First-principles data

At the HSE06 level, Sb3Se2 (R-3m) shows a unit-cell volume (hexagonal axes, 15 atoms) of 417.6 Å³ and a volume per atom of 27.84 Å³.

According to GFN1-xTB (tight binding), SnSi3Ge4 (#115) has a cell volume of 193.5 Å³ and a number of formula units Z of 1.

At the PBEsol level, MgZnSSe (#156) shows a unit-cell volume of 89.87 Å³ and a number of formula units Z of 1.

At the EAM (force field) level, Mo2Cu3Ni3 intermetallic (#187) shows a volume of the unit cell (8 atoms) of 98.69 Å³.

At the r²SCAN level, Au2Zn intermetallic (#139) shows a cell volume V (Z = 2) of 97.50 Å³.

At the MACE-MPA-0 (machine-learned potential) level, the barium hafnium zirconium oxide Ba2HfZrO6 (#123) shows a volume of the conventional unit cell of 151.5 Å³ and a number of atoms in the cell of 10.

At the r²SCAN+D4 level, Bi6PoTe2 (P-3m1) shows a volume of the conventional unit cell (9 atoms) of 311.4 Å³.

At the r²SCAN+rVV10 level, 1T-SnSe2 (P-3m1) shows a unit cell volume of 79.15 Å³ and a number of atoms in the cell of 3.

According to PBE, CoFe7N2 (P4/mmm) has a volume of the conventional unit cell (10 atoms) of 107.6 Å³.

At the r²SCAN level, Zn4HgSeTe4 (#107) shows a volume of the conventional unit cell of 505.9 Å³ and a number of formula units Z of 2.

At the MACE-MPA-0 (machine-learned potential) level, AlCu intermetallic (#129) shows a unit cell volume (4 atoms) of 55.14 Å³ and a volume per atom of 13.79 Å³.

According to r²SCAN+rVV10, the chromium silicide CrSi2 (#225) has a volume of the unit cell (12 atoms) of 182.9 Å³.

According to r²SCAN, BaCaZnBi2 intermetallic (#36) has a volume of the conventional unit cell (Z = 4) of 667.3 Å³.

At the r²SCAN level, Co4NiAg intermetallic (#38) shows a unit cell volume (Z = 2) of 143.3 Å³.

At the PBEsol level, K2FeSe2 (Ibam) shows a unit cell volume (20 atoms) of 560.0 Å³.

According to PBE, the zirconium iron germanide ZrFe6Ge6 (#191) has a cell volume V of 179.8 Å³ and a number of atoms in the cell of 13.

At the PET-MAD-S 1.6 (machine-learned potential) level, Ge2BiSb3Te8 (#21) shows a volume of the unit cell (28 atoms) of 906.4 Å³.

According to r²SCAN+rVV10, the rubidium barium dysprosium bromide RbBaDyBr6 (#163) has a volume of the unit cell (Z = 2) of 722.2 Å³.

At the r²SCAN level, the thallium praseodymium telluride TlPrTe4 (#125) shows a conventional cell volume (Z = 2) of 423.7 Å³.

According to rVV10, the hafnium lead selenide Hf5PbSe8 (#12) has a volume of the unit cell of 675.0 Å³, a number of formula units Z of 2 and a volume per atom of 24.11 Å³.

According to r²SCAN, RePd2 intermetallic (#164) has a unit-cell volume (Z = 1) of 44.04 Å³.

At the r²SCAN level, the ruthenium boride RuB (#187) shows a unit cell volume of 20.10 Å³ and a number of formula units Z of 1.

At the r²SCAN level, Sc2RuPdGa4 intermetallic (#38) shows a volume of the conventional unit cell of 267.4 Å³, a number of formula units Z of 2 and a volume per atom of 16.71 Å³.

According to r²SCAN, the niobium vanadium telluride Nb3V2Te4 (#12) has a conventional cell volume (18 atoms) of 421.0 Å³.